Al3YN4 (No. 8), electrons
functional: HSE06+SOC
S at carrier concentration 1e+18 cm⁻³ and T = 900 K: -477 μV K⁻¹
S at carrier concentration 1e+19 cm⁻³ and T = 900 K: -283 μV K⁻¹
S at carrier concentration 1e+20 cm⁻³ and T = 900 K: -114 μV K⁻¹

AuMg4Ca (No. 51)
functional: DFT-r2SCAN
resistivity × MFP, worst axis: 30.8 ×10⁻¹⁶ Ω m²

AgTe (No. 12)
functional: r2SCAN+rVV10
PDOS(EF) of silver 4d orbitals per eV per atom of Ag: 0.10
PDOS(EF) of tellurium 5s orbitals per eV per atom of Te: 0.016
PDOS(EF) of tellurium 5p orbitals per eV per atom of Te: 0.66

H4N2SO2 (No. 43)
functional: r2SCAN+rVV10 shifted to the HSE06 gap
direct absorption onset at α = 1 μm⁻¹: 7.98 eV
calculated blueshift of the absorption onset from the bandgap: 0.70 eV
direct absorption onset at α = 10 μm⁻¹: 8.94 eV
absorption coefficient at 589 nm from direct transitions: 0.00 per μm
ideal solar conversion efficiency of a 0.5 micron thick PV cell without phonon-assisted absorption: 0.0 %

Sn2InSb (No. 59)
functional: r2SCAN+rVV10
calculated VBM–CBM gap: 0.0 eV

Sn2Pd5 (No. 62), (1 0 2) slab
functional: DFT-r2SCAN
surface energy γ: 1.3 J m-2

GeAs4Se8 (No. 216), holes
functional: HSE06+SOC
S at carrier concentration 1e+18 cm⁻³ and T = 600 K: 669 μV K⁻¹
S at carrier concentration 1e+19 cm⁻³ and T = 600 K: 473 μV K⁻¹
S at carrier concentration 1e+20 cm⁻³ and T = 600 K: 279 μV K⁻¹
S at carrier concentration 1e+21 cm⁻³ and T = 600 K: 104 μV K⁻¹

C15H19IN2O2S (P-1)
functional: r2SCAN+rVV10
n(N 2p) per atom summed over filled states: 3.3
band center ε_2p − E_VBM of occupied N states: -6.43 eV
n(S 3p) per atom summed over filled states: 1.4
band center ε_3p − E_VBM of occupied S states: -7.88 eV
n(I 5p) per atom summed over filled states: 5.7
band center ε_5p − E_VBM of occupied I states: -0.40 eV

PtPdGe2 (No. 26)
functional: DFT-r2SCAN
mean Bader atomic volume of palladium: 16.8 Å^3
mean Bader atomic volume of platinum: 19.4 Å^3
mean Bader atomic volume of germanium: 14.5 Å^3

Ti2ZrHfAs2 (No. 65)
functional: MACE-MPA-0 (machine-learned potential)
GH: 79.50 GPa
aggregate Young's modulus Y (VRH): 204.9 GPa
highest Γ-point phonon frequency of the simulation cell: 298.4 cm⁻¹
ΔE relative to the I4mm configuration: -2.096 meV atom⁻¹
Poisson's ratio (Voigt–Reuss–Hill average): 0.289
aggregate compressional wave velocity VP: 5.701 km/s

gurimite (barium orthovanadate), Cl substituting for O, 6c position, (x, y, z) = (0, 0, 0.33), growth chemical potentials minimizing the defect's E_form
functional: r2SCAN with HSE06 band edges
remark: further charges may be stable
formation energy in the 0 charge state with the Fermi level at the valence band maximum: 2.35 eV

Nb2S3O (No. 6)
functional: r2SCAN+D3(BJ)
remark: doubtful: the cell and its end members may not have kept one structure
formation energy referenced to the R3m phases of NbO2 and NbS2: 5.720 meV atom⁻¹

Ti3TaN4 (Pm-3m)
functional: DFT-r2SCAN
L* value: 93
CIELAB a*: -1
b* (CIELAB color): 21
chroma (C*ab): 21

Cs2NpO2F4 (C2/m)
functional: DFT-r2SCAN
magnetic moment per atom: 0.1 Bohr magnetons per atom

PbFrI2Br (No. 123)
functional: r2SCAN+rVV10
band center ε_4p − E_VBM of occupied Br states: -2.42 eV

TaRb2Po3O12 (No. 166)
functional: DFT-r2SCAN
imaginary part of the interband dielectric function at 3 eV: 3.1
imaginary part of the interband dielectric function at 5 eV: 1.4

MgHfS3O12 (No. 161)
functional: DFT-r2SCAN
E_coh (SOC): 5.08 eV/atom

Zn(HSeO3)2·2H2O (No. 14)
functional: r2SCAN+rVV10
C46: -5.6 GPa

CrMoNb6 (No. 139)
functional: DFT-r2SCAN
reflectivity for light of wavelength 450 nm: 58 %
reflectivity for light of wavelength 550 nm: 59 %
reflectivity for light of wavelength 633 nm: 59 %
reflectivity for light of wavelength 650 nm: 59 %

NbTi2C3 (No. 62)
functional: DFT-PBEsol
magnetic moment per atom: 0.0 Bohr magnetons per atom

MgSnSb2 (I-42d), at 600 K
functional: r2SCAN+rVV10
κL,a: 3.3 W/(m K)
b-axis lattice thermal conductivity: 3.3 W/(m K)
lattice part of the thermal conductivity along c: 3.4 W/(m K)

Mo3Se4 (R-3), at 300 K
functional: DFT-r2SCAN
remark: metallic, and in good metals electrons carry most of the heat; the lattice part leaves out scattering by electrons, so may be too high
lattice heat conductivity: 3.6 W/(m K)
isotopically pure lattice thermal conductivity: 3.6 W/(m K)
lattice thermal conductivity κL for 100 nm grains: 2.1 W/(m K)
thermal diffusivity α (lattice only): 2.1 mm²/s
volumetric heat capacity at constant volume: 1.75 MJ/(m³ K)
mode-heat-capacity-weighted average anharmonic linewidth as a percentage of frequency: 1.8

Al7Pd4La3 (No. 12)
functional: DFT-r2SCAN
imaginary part of the interband dielectric function at 0.5 eV: 67
imaginary part of the interband dielectric function at 0.75 eV: 52
imaginary part of the interband dielectric function at 1 eV: 47
imaginary part of the interband dielectric function at 1.25 eV: 41
imaginary part of the interband dielectric function at 1.5 eV: 33
imaginary part of the interband dielectric function at 2 eV: 19

ScSeCl (No. 59), (0 0 1) slab
functional: r2SCAN+D4
surface energy γ: 0.1 J m-2